Calculated properties

Ba1 Ga5 (space group P6/mmm, no. 191); r2SCAN meta-GGA; volume of the conventional unit cell (6 atoms) 134.6 Å³